First-principles data

| Compound | Space group | Functional | Mean electron effective mass [electron masses] |
|---|---|---|---|
| PbTcO₄I | C2/m, No. 12 | r2SCAN+rVV10 | 3.80 |